Simulation summary

- Cu2ZnSiSe3S (Cm), at 600 K: r2SCAN cubic forces at classical thermal displacements percent of harmonic 29, four phonon percent of heat carrying phonons scattering 20, tunnelling percent of conductivity 7
- m-ZrO2, (Sr_Zr–v_O) defect complex: r2SCAN transition level above valence band (0/-1) 3.50 eV, transition level above valence band (-1/-2) 4.10 eV